First-principles data

compound; space group; system; method; remark; result
non-crystalline C72Si28 (ρ = 2.176 g/cm³); -; -; r2SCAN+rVV10; a learned potential made the glass; "modulus of elasticity in tension 168.825 GPa; average coordination number 3.330; average bond length 1.737 Å; formation energy 0.544 eV atom⁻¹; pressure -2.292 GPa"
Y2ScPt7P3; I-4m2; -; r²SCAN; -; "shear modulus G 55.1 GPa; modulus of elasticity in tension 150 GPa; Poisson's coefficient ν 0.36; crystallographic density Dx 12.6 g cm⁻³; bulk modulus −V(∂P/∂V) 178 GPa; universal anisotropy index A^U 0.14"
cubic TiTa2Mo; F-43m; using the TiV2Mo cell parameters; AM05; -; "electronic density of states near the Fermi level (within about 0.2 eV) 1.205 states/eV per atom; average band velocity magnitude at EF 5.424 10⁵ m/s"
hexagonal CaMgIr; P-62m; -; r²SCAN; -; "Ca-site Vzz 0.88 ×10²¹ V/m²; calcium electric field gradient (EFG) asymmetry parameter 0.49; unsigned quadrupole coupling constant (QCC) of Ca 0.869 MHz; highest zero-field quadrupole resonance frequency of the Ca nuclei 0.182 MHz; Mg-site Vzz -0.85 ×10²¹ V/m²; magnesium electric field gradient (EFG) asymmetry parameter 0.30"
orthorhombic YPd5Sn2; Immm; -; r²SCAN; -; enthalpy of formation -0.66 eV atom⁻¹
monoclinic Ag2Te2S; C2/m; -; r2SCAN+rVV10; -; "shortest Te–S bond length 2.43 Å; shortest Ag–S bond length 2.50 Å; shortest Ag–Te bond length 2.72 Å"
trigonal CoNi2CuSn4; P3m1; +1.12% [0001]/[11-20] shear strain; HSE; -; computed VBM–CBM gap 0.00 eV
TlHg2InBr8; P-1; -; r2SCAN+rVV10; -; enthalpy of formation -0.73 eV atom⁻¹